First-principles data

trigonal CoLaRu₃Y [P-3m1, #164], (0001) surface, nonmagnetic calculation | GGA-PBE | work function φ: 2.31 eV
CrB-type niobium monoboride, -0.5% [010] uniaxial strain | GGA-PBEsol | lowest optical-branch frequency at the BZ center (negative for an imaginary mode): 231.3 cm⁻¹ | λ: 0.228 | electronic mean free path ℓ at 300 K: 17.37 nm